When Fe3Ga4 (space group C2/m) is calculated with DFT-r2SCAN, the total spin moment is 0.00 μB/formula unit. We ran DFT-r2SCAN on HgMgTe2 (space group I-42d, #122) and found that its total spin moment is 0.00 μB/formula unit.